S-Sb-Ge glass (36 at.% Sb and 22 at.% Ge, balance S)
functional: r2SCAN+rVV10
remark: a learned potential made the glass
density d: 4.41 g/cm3

V2Re2C in P-3m1
functional: DFT-r2SCAN
ρ_calc: 13.20 g/cm3
energy relative to competing phases: 111 meV/atom
atomization energy per atom: 6.66 eV per atom
DOS at EF: 0.68 per eV per atom

HgAs2O6 in No. 162
functional: DFT-r2SCAN
ρ_calc: 7.16 g/cm3
energy relative to competing phases: -55 meV/atom
atomization energy per atom: 3.72 eV per atom

Te-Ge-S glass (21 at.% Ge and 14 at.% S, balance Te)
functional: r2SCAN+rVV10
remark: a learned potential made the glass
volumetric mass density: 5.001 g/cm3
Young's modulus: 19.562 GPa
mean coordination number ⟨r⟩: 2.527
mean nearest-neighbour bond distance: 2.609 angstrom
energy of formation: -0.001 eV per atom

Bi2Sn2S5 in No. 62
functional: rev-vdW-DF2
ρ_calc: 6.00 g/cm3
energy relative to competing phases: 25 meV/atom

In2V2O7 in C2/m
functional: r2SCAN+U
ρ_calc: 5.02 g/cm3
energy relative to competing phases: 26 meV/atom

Sr5Cd3Sb3F7 in P3
functional: r2SCAN+rVV10
ρ_calc: 5.08 g/cm3
energy relative to competing phases: 149 meV/atom
atomization energy per atom: 4.19 eV per atom

glassy Co-B-Hf-Ni (28 at.% B, 10 at.% Hf and 6 at.% Ni, balance Co)
functional: DFT-r2SCAN
remark: a learned potential made the glass
volumetric mass density: 9.380 g/cm3
energy of formation: -0.134 eV per atom

SiZrON glass (30.1 at.% Si, 8.5 at.% Zr, 30.1 at.% O and 31.3 at.% N)
functional: r2SCAN+rVV10
remark: a learned potential made the glass
volumetric mass density: 3.382 g/cm3
Young's modulus: 145.524 GPa
mean cationic coordination number ⟨CN⟩: 4.354
mean nearest-neighbour bond distance: 1.820 angstrom
energy of formation: -2.040 eV per atom

Ca2Pt12Si7 in P-3
functional: DFT-r2SCAN
ρ_calc: 13.11 g/cm3
energy relative to competing phases: 20 meV/atom
atomization energy per atom: 5.89 eV per atom
DOS at EF: 0.39 per eV per atom

CaLaY2Fe in No. 123
functional: DFT-r2SCAN
ρ_calc: 4.19 g/cm3

C40 NbSi2 in P6222
functional: DFT-r2SCAN
ρ_calc: 5.67 g/cm3
energy relative to competing phases: -125 meV/atom
atomization energy per atom: 5.78 eV per atom
DOS at EF: 0.34 per eV per atom
expt.: density 5.7 g/cm³ (hexagonal, 298 K)

amorphous Hf63Sc32La5 oxide
functional: r2SCAN+rVV10
remark: a learned potential made the glass
volumetric mass density: 7.650 g/cm3
Young's modulus: 136.498 GPa
mean cationic coordination number ⟨CN⟩: 6.223
mean nearest-neighbour bond distance: 2.128 angstrom
energy of formation: -3.761 eV per atom

alpha-Bi4(P2Se6)3
functional: r2SCAN+rVV10
ρ_calc: 5.39 g/cm3
energy relative to competing phases: -53 meV/atom
atomization energy per atom: 3.11 eV per atom

ordered InSb0.5P0.5 in No. 115
functional: r2SCAN+rVV10
ρ_calc: 5.32 g/cm3
energy relative to competing phases: 51 meV/atom
atomization energy per atom: 3.13 eV per atom

Se-Ge-Te glass (28 at.% Ge and 17 at.% Te, balance Se)
functional: r2SCAN+rVV10
remark: a learned potential made the glass
density d: 4.45 g/cm3

Ba3RuO5 in No. 123, spin-paired calculation
functional: DFT-r2SCAN
ρ_calc: 6.64 g/cm3
atomization energy per atom: 5.34 eV per atom
DOS at EF: 0.462 per eV per atom

bismuth selenide (Bi2Se3) in No. 150
functional: vdW-DF3-opt2
ρ_calc: 7.19 g/cm3
energy relative to competing phases: 17 meV/atom
expt.: Bi2Se3 (tetradymite, R-3m): density 7.51 g/cm³

Ho4S3 in No. 166
functional: DFT-r2SCAN
ρ_calc: 7.96 g/cm3
DOS at EF: 0.34 per eV per atom

silicon yttrium magnesium oxide glass (Si0.55Y0.37Mg0.08O1.735)
functional: a learned potential
volumetric mass density: 3.473 g/cm3
atomic density (N): 73.311 atoms/nm³
mean cationic coordination number: 5.017

Ba2Bi2O5 in No. 14
functional: DFT-r2SCAN
ρ_calc: 7.56 g/cm3
energy relative to competing phases: -21 meV/atom
atomization energy per atom: 4.61 eV per atom

Ca4ZrN4 in P-1
functional: r2SCAN+rVV10
ρ_calc: 3.38 g/cm3
energy relative to competing phases: 2 meV/atom
atomization energy per atom: 5.15 eV per atom

SrIn2RuO6 in No. 4
functional: DFT-r2SCAN
ρ_calc: 6.90 g/cm3
energy relative to competing phases: 120 meV/atom
atomization energy per atom: 4.82 eV per atom

HfAlZrON glass (28.2 at.% Hf, 5.5 at.% Al, 2.9 at.% Zr, 49.5 at.% O and 14 at.% N)
functional: r2SCAN+rVV10
remark: a learned potential made the glass
density d: 8.71 g/cm3